- beta-sodium metagallate: r²SCAN maximum polar-mode LO frequency ωLO 768 1/cm
- PdIrF6 (R-3): r²SCAN and HSE06 maximum polar-mode LO frequency ωLO 640 1/cm
- Sr2InIrO6 (C2/m): PBEsol+U maximum polar-mode LO frequency ωLO 697 1/cm
- doubly ordered perovskite NaYNiWO₆: r²SCAN+U and HSE06 maximum polar-mode LO frequency ωLO 893 1/cm
- La2GaSbO7 (Imma): r²SCAN maximum polar-mode LO frequency ωLO 687 1/cm
- As2TeSe2 (C2/m): r²SCAN and r²SCAN+rVV10 maximum polar-mode LO frequency ωLO 246 1/cm
- CuAl₃P₂Se₂ (P4̄m2, #115): r²SCAN maximum polar-mode LO frequency ωLO 485 1/cm
- LiNO2·H2O (P21/c): r²SCAN and r²SCAN+rVV10 maximum polar-mode LO frequency ωLO 3473 1/cm